[r2SCAN+rVV10] a-In-Al-Ga-Sn-O (cation ratio In:Al:Ga:Sn = 62:16:15:7) (remark: a learned potential made the glass; this method failed its lab check; its conductivities tend to be low): Allen–Feldman thermal conductivity κAF at T = 100 K = 0.429 W m⁻¹ K⁻¹, Allen–Feldman thermal conductivity κAF at T = 150 K = 0.571 W m⁻¹ K⁻¹, Allen–Feldman thermal conductivity κAF at T = 200 K = 0.670 W m⁻¹ K⁻¹, Allen–Feldman thermal conductivity κAF at T = 250 K = 0.739 W m⁻¹ K⁻¹, Allen–Feldman thermal conductivity κAF at T = 400 K = 0.845 W m⁻¹ K⁻¹, Allen–Feldman thermal conductivity κAF at T = 500 K = 0.877 W m⁻¹ K⁻¹
[HSE06] trigonal B2Al4P5As (#156): theoretical minimum direct band gap = 1.418 eV
[OFR2] rhombohedral Pb7STe6 (#166): theoretical minimum direct band gap = 0.840 eV
[r2SCAN] orthorhombic GaSiP3 (#62): Re(ε) at 633 nm = 23, imaginary part of the relative permittivity at 633 nm = 7.1
[r2SCAN] rhombohedral La-Rh-Bi compound LaRh2Bi (#166): Re(ε) at 633 nm = 3.2, imaginary part of the relative permittivity at 633 nm = 15
[PBEsol] hexagonal Zr5Si4 (zirconium silicide) (#193), indium at the silicon position (13-fold site), 1 in 16: energy of substitution = 1.40 eV
[r2SCAN] monoclinic LiBi2NbO6 (lithium bismuth niobium oxide) (#14): directionally averaged hole effective mass (harmonic mean) = 0.965 mₑ
[WC] hexagonal LaNiCuSi (lanthanum nickel copper silicide) (#186) (remark: doubtful: it includes the strain energy of another functional's geometry): E_form = -0.53 eV/atom
[HSE06] zincite (ZnO), silver at the zinc position (remark: shallow levels aren't counted): max. stable charge state = 1 e, lowest charge at which the defect is stable = -1 e
[r2SCAN] Ag2MgP2S6 (C2/c): E_above_hull = 0.0 meV per atom, cohesive energy (E_coh) = 3.47 eV/atom, ρ_calc = 3.46 g/cm³
[r2SCAN] monoclinic Mo6Fe11C5 (molybdenum iron carbide) (#12): 11 component of the elastic stiffness tensor in Voigt notation = 333 GPa, 12 component of the elastic stiffness tensor in Voigt notation = 161 GPa, 13 component of the elastic stiffness tensor in Voigt notation = 147 GPa, 22 component of the elastic stiffness tensor in Voigt notation = 377 GPa, 23 component of the elastic stiffness tensor in Voigt notation = 120 GPa, 33 component of the elastic stiffness tensor in Voigt notation = 333 GPa
[r2SCAN] Pb2WO5 (C2/m): average phonon frequency of the Pb atoms = 81 1/cm, average phonon frequency of the W atoms = 187 1/cm, average phonon frequency of the O atoms = 401 1/cm
[r2SCAN] Heusler SnPt2Sc: dω/dP of the highest-frequency phonon = 3.0 cm-1/GPa, Grüneisen parameter of the highest-frequency mode = 2.27, minimum mode Grüneisen parameter for frequencies at or above 50 cm-1 = 2.27, incompressibility = 159 GPa
[LDA] cubic BaZrO3 (Pm-3m), +2% uniaxial strain along [001]: one-third of the trace of the high-frequency dielectric tensor = 4.923, n∞ (orientational average) = 2.219, double refraction (ne − no) = -0.009 [measured: unstrained BaZrO3 (Pm-3m): electronic permittivity 4]
[PBEsol] K5RbTe2F2 (I4/mmm): bulk modulus B = 22 GPa
[r2SCAN+rVV10] monoclinic KYCl4 (potassium yttrium chloride) (#13): mean atomic volume = 29.5 Å³ per atom